First-principles data

Crystal & Symmetry & Theory & Absorption of a small sphere in water (400 to 700 nm) [μm²/μm³] & Absorption of a small sphere in water (700 to 1350 nm) [μm²/μm³] \\
\hline
RhPt3Si4 & Pm & DFT-r2SCAN & 8.7 & 6.6 \\